SrNdGaO4 in Aem2
functional: DFT-r2SCAN
unit-cell volume (28 atoms): 364.8 Å³

Ga17PtNb36C18 in P-6m2
functional: DFT-r2SCAN
cell volume: 1043 Å³
number of formula units Z: 1
volume per atom: 14.48 Å³

Zn4CdMgO6 in P3
functional: DFT-PBEsol
unit cell volume (12 atoms): 149.9 Å³

PtCa3O4 in I4/mmm
functional: DFT-r2SCAN
unit-cell volume: 217.3 Å³
number of atoms in the cell: 16
volume per atom: 13.58 Å³

AlAgPd2 in P4/mmm
functional: DFT-r2SCAN
unit cell volume: 60.23 Å³
number of atoms in the cell: 4

Pt2Sc5Sb in I4/mcm
functional: DFT-r2SCAN
volume of the conventional unit cell: 675.2 Å³
number of atoms in the cell: 32

Pt3NiCo2 in Cmmm
functional: DFT-r2SCAN
volume of the unit cell (Z = 4): 318.7 Å³

InSc2Y3N6 in P3m1
functional: PET-OMat-S (machine-learned potential)
conventional cell volume: 160.3 Å³
number of formula units Z: 1
volume per atom: 13.36 Å³

In3AlPSb3 in R3m
functional: DFT (LDA)
cell volume (hexagonal axes): 718.1 Å³
number of formula units Z: 3

Y6SiTe3Se2 in C2/m
functional: DFT-PBEsol
unit cell volume: 619.1 Å³
number of formula units Z: 2

InNi2Gd2 in P4/mbm
functional: DFT-PBEsol
unit cell volume (Z = 2): 194.8 Å³

AuCuY2Mg3 in Amm2
functional: DFT-PBEsol
volume of the conventional unit cell (Z = 2): 317.3 Å³

Mg2Cr3VS8 in R-3m
functional: DFT-r2SCAN
cell volume V (hexagonal axes, 42 atoms): 796.7 Å³

FeRhO6S in Pm
functional: r²SCAN+U+rVV10
unit cell volume: 771.8 Å³
number of atoms in the cell: 72

NiCa4O5 in C2/m
functional: r²SCAN+U
conventional cell volume (20 atoms): 255.2 Å³

Rh4Ru in C2/m
functional: TM
conventional cell volume (Z = 2): 136.9 Å³
volume per atom: 13.69 Å³

Ti5Zr3Si4 in Pm
functional: DFT-PBEsol
unit-cell volume: 199.1 Å³
number of formula units Z: 1

In3AlZn2Y6 in I4mm
functional: SG4
volume of the unit cell (24 atoms): 573.4 Å³

MoTa4Hf in P-1
functional: DFT-HSE06
unit cell volume: 109.8 Å³
number of formula units Z: 1
volume per atom: 18.30 Å³

SnMgO2 in P4mm
functional: MACE-MPA-0+D3(BJ) (machine-learned potential)
unit cell volume: 68.53 Å³
number of formula units Z: 1
volume per atom: 17.13 Å³

NiFe3Zr8 in P422
functional: DFT-r2SCAN
cell volume (Z = 1): 223.5 Å³

C5SiN8 in I-4
functional: PET-OMat-S (machine-learned potential)
cell volume V: 181.3 Å³
number of atoms in the cell: 28
volume per atom: 6.474 Å³

B2 AlNi in Pm-3m
functional: DFT-r2SCAN
unit cell volume (Z = 1): 23.54 Å³
volume per atom: 11.77 Å³

SnV2 in Cmcm
functional: PET-MAD-S 1.6 (machine-learned potential)
unit cell volume: 189.4 Å³
number of formula units Z: 4

Ba2OI2 in P42/m
functional: DFT-r2SCAN
unit cell volume: 371.0 Å³
number of atoms in the cell: 10
volume per atom: 37.10 Å³

Cs2I3BrF2 in I4mm
functional: N12
volume of the unit cell: 619.1 Å³
number of formula units Z: 2

GdB6 in Pm-3m
functional: AM05
cell volume V: 68.32 Å³
number of formula units Z: 1

Hf2ScN3 in P-3m1
functional: DFT-r2SCAN
cell volume: 69.03 Å³
number of atoms in the cell: 6

BiMgBaH in P3m1
functional: DFT-r2SCAN
conventional cell volume (Z = 1): 107.8 Å³
volume per atom: 26.94 Å³

Co4YLaB4 in P4/mmm
functional: DFT-r2SCAN
volume of the conventional unit cell (10 atoms): 124.6 Å³

Al20V2La in Fd-3m
functional: LAK
unit cell volume: 3060 Å³
number of atoms in the cell: 184

Sc2CdS4 in Fd-3m
functional: DFT-HSE06
unit cell volume (Z = 8): 1250 Å³
volume per atom: 22.32 Å³